AlMg2Ca3 in P4/mmm, #123 by HSE06 → volume of the conventional unit cell 177.2 Å³, number of formula units Z 1
SrCsCO3F in P-6m2, #187 by SevenNet-0 (machine-learned potential) → volume of the conventional unit cell (7 atoms) 127.6 Å³
K4FeTe3O12 in R-3m by r2SCAN → cell volume (hexagonal axes) 1613 Å³, number of atoms in the cell 120
Ga3Ni12Co in P4/mmm, #123 by MACE-MPA-0 (machine-learned potential) → unit cell volume (16 atoms) 181.5 Å³
ordered Mg0.125Zn0.875O in Pm, #6 by rigid-ion Morse (force field) → conventional cell volume 186.9 Å³, number of atoms in the cell 16, volume per atom 11.68 Å³
Pt3NiRh4Ge4 in P-43m, #215 by PBEsol → cell volume 184.0 Å³, number of formula units Z 1
TlYSe2 in R-3m by r²SCAN+rVV10 → volume of the unit cell (hexagonal axes, 12 atoms) 342.7 Å³
AuAgK2S2 in Amm2, #38 by PBEsol → unit cell volume (12 atoms) 293.7 Å³
Zn2Cd2S3Se in R3m, #160 by r2SCAN → unit cell volume (hexagonal axes) 557.1 Å³, number of formula units Z 3
Al5RuTi in P4/mmm, #123 by r2SCAN → conventional cell volume (Z = 1) 112.0 Å³, volume per atom 16.01 Å³
SnHfPb2O6 in Pmm2, #25 by MACE-MPA-0+D3(BJ) (machine-learned potential) → unit cell volume (Z = 1) 141.1 Å³, volume per atom 14.11 Å³
GeSnC in P3m1, #156 by PET-OMAD-S (machine-learned potential) → conventional cell volume 107.6 Å³, number of atoms in the cell 6, volume per atom 17.93 Å³
La2Co2PbGe3Si2 in C2 by HSE06 → conventional cell volume (20 atoms) 378.5 Å³, volume per atom 18.92 Å³
TaO5As in Cc, #9 by r²SCAN+D4 → cell volume (28 atoms) 373.5 Å³
InTe in Fm-3m, #225 by PBEsol → unit-cell volume 232.4 Å³, number of atoms in the cell 8
Ti2ZrScSb2 in I4mm, #107 by PET-OMat-S (machine-learned potential) → unit-cell volume 250.2 Å³, number of formula units Z 2, volume per atom 20.85 Å³
C6H4N4S3 in P21/c by r²SCAN+rVV10 → conventional cell volume (Z = 4) 886.7 Å³, volume per atom 13.04 Å³
ordered Hf2Zr0.5Ti0.5N2O3 in Cm, #8 by r2SCAN → volume of the conventional unit cell (32 atoms) 433.0 Å³
Ge2SnTe2S2 in Cm, #8 by rev-vdW-DF2 → conventional cell volume 376.4 Å³, number of formula units Z 2
NiCoSi4 in R-3m, #166 by PBEsol → conventional cell volume (hexagonal axes, Z = 3) 227.7 Å³
Zn2Pt in P-3m1, #164 by HSE06 → conventional cell volume (3 atoms) 45.01 Å³, volume per atom 15.00 Å³
AlNi3O6 in P-3m1, #164 by r²SCANh → unit cell volume (40 atoms) 388.8 Å³
Pb3HgTe4 in R-3m by PBEsol → unit-cell volume (hexagonal axes) 761.1 Å³, number of atoms in the cell 24
SnNbS4 in P2/m, #10 by HSE06+D3(BJ) → unit-cell volume (6 atoms) 122.5 Å³